tetragonal RbAgC2 (P4_2/mmc, #131) by DFT (PBEsol) -> incompressibility 27 GPa
tetragonal K2AgF5 (P4/mmm, #123) by HSE12s (remark: doubtful: it relaxed to a cell whose proportions differ from the given one's by over 8%) -> calculated bandgap energy 2.12 eV
orthorhombic Ac2UO6 (Immm, #71) by r2SCAN meta-GGA -> electron mass parallel to the a-axis 1.8 m_e
monoclinic Eu2TiF8 (C2/m, #12) by r2SCAN meta-GGA -> minimum titanium–fluorine bond distance d_min 1.87 Å, minimum europium–fluorine bond distance d_min 2.37 Å
Sr3PtCu (P21/m) by r2SCAN meta-GGA -> free-carrier plasma frequency 3.00 eV, root mean square (RMS) electron velocity on the Fermi surface 4.48 ×10⁵ m/s, ρλ 26.0 ×10⁻¹⁶ Ω m², minimum unscreened plasma frequency 2.67 eV, ω_p,max 3.22 eV, ρλ along the most favorable axis 23.1 ×10⁻¹⁶ Ω m²
2H-WS2 (P6_3/mmc, #194), Ti_W defect by r2SCAN+rVV10 with HSE06 band edges -> zero-phonon line for hole capture in charge state -2 0.85 eV, E_rel (h⁺ capture at q = -2) 0.01 eV, PL peak position for radiative hole capture by the -2 charge state 0.83 eV, emission linewidth at room temperature for hole capture by the -2 charge state 0.06 eV
monoclinic FeIn3Ti2O10 (P2_1, #4) by HSE06, on the structure from r2SCAN+U -> ε_inf 5.04
Hf3ZrZnGa11 (P4mm) by r2SCAN meta-GGA -> magnitude of the Zn quadrupole coupling constant 15.2 MHz, highest Zn NQR frequency 4.55 MHz
Mg3InGaO6 (R3m), at 600 K by r2SCAN meta-GGA -> median group speed of heat-carrying modes in the direction of best heat conduction 2.7 km s⁻¹, median relaxation time τ of the heat carriers in the direction of maximum thermal conductivity 4.6 ps
Y3Sn2 (P4/mbm) by r2SCAN meta-GGA -> number of 4d electrons per yttrium atom in filled states 2.0, barycentre of the filled part of the Y 4d band referenced to the Fermi energy -1.53 eV, number of 5s electrons per tin atom in filled states 1.3, barycentre of the filled part of the Sn 5s band referenced to the Fermi energy -7.49 eV, number of 5p electrons per tin atom in filled states 3.1, barycentre of the filled part of the Sn 5p band referenced to the Fermi energy -2.18 eV
rhombohedral Rb3SrIn3I8 (R-3m, #166) by r2SCAN+rVV10 -> rubidium electric field gradient (V_zz) -1.47 ×10²¹ V/m², (V_xx − V_yy)/V_zz at the Rb site 0.39, magnitude of the Rb quadrupole coupling constant 4.73 MHz, highest Rb NQR frequency 2.42 MHz, strontium electric field gradient (V_zz) 0.36 ×10²¹ V/m², (V_xx − V_yy)/V_zz at the Sr site 0.00
cubic AgAuZnGa (F-43m, #216) by r2SCAN meta-GGA -> DOS at E_F 0.19 per eV per atom
orthorhombic CsFeO2 (Cmce, #64) by r2SCAN+U -> magnetization M 0.00 μB/atom
monoclinic C2H12F4N2O2V (P2_1, #4) by r2SCAN+U+rVV10 -> Bader partial charge averaged over N sites -1.15 e, Bader partial charge averaged over H sites 0.39 e, Bader partial charge averaged over V sites 2.24 e, Bader partial charge averaged over C sites 0.30 e, Bader partial charge averaged over O sites -1.11 e, Bader partial charge averaged over F sites -0.76 e
monoclinic Rb3TlCe2Se6 (C2/m, #12) by r2SCAN+rVV10 -> number of 4p electrons per rubidium atom in filled states 6.0, occupied Rb 4p band center relative to the valence band maximum -10.77 eV, number of 6s electrons per thallium atom in filled states 1.9, occupied Tl 6s band center relative to the valence band maximum -3.76 eV, number of 6p electrons per thallium atom in filled states 1.1, number of 5d electrons per cerium atom in filled states 2.1
tetragonal SiS2, V_S defect, at the allowed chemical potentials that minimize its formation energy by r2SCAN with HSE06 band edges -> E_f(q = +2, E_F = E_VBM) -0.92 eV, E_f(q = +1, E_F = E_VBM) 1.03 eV, E_f(q = 0, E_F = E_VBM) 1.41 eV, E_f(q = -1, E_F = E_VBM) 4.78 eV, E_f(q = -2, E_F = E_VBM) 8.53 eV
tetragonal RaMn2P2 (I4/mmm, #139) by r2SCAN meta-GGA -> m_h* (ab plane) 1.2 m_e, m_h* (∥ c) 0.96 m_e
rhombohedral ZnMnBr4 (R-3m, #166) by HSE06 hybrid DFT -> calculated smallest direct gap 4.25 eV
cubic Mg4Au4Al3Ga (P-43m, #215) by HSE06 hybrid DFT (remark: without LO-TO splitting) -> highest Γ-point phonon frequency 278 cm⁻¹
AcPt3Zn2 (P6/mmm) by r2SCAN meta-GGA -> ρλ figure of merit along the worst transport axis 23.4 ×10⁻¹⁶ Ω m²
rhombohedral Sc3In3GaN7 (R3m, #160) by DFT (PBEsol) -> calculated bandgap energy 1.00 eV
Sr3Mo2N6 (Imm2) by r2SCAN meta-GGA -> specific heat at constant volume at 298 K 0.395 J/(g K)
tetragonal LaNi2GeP (I4mm, #107) by r2SCAN meta-GGA -> 400–700 nm absorption cross section per volume of a sphere in water in the small-particle limit 19 μm²/μm³, 700–1350 nm absorption cross section per volume of a sphere in water in the small-particle limit 7.5 μm²/μm³
tetragonal Cs2RbMnF6 (I4/m, #87) by r2SCAN+U shifted to the HSE06 gap -> n(0) 1.51, ε_inf 2.27, 589 nm refractive index 1.52, zero-frequency electronic birefringence Δn(0) 0.041, optical birefringence at 589 nm 0.044, ν_d 70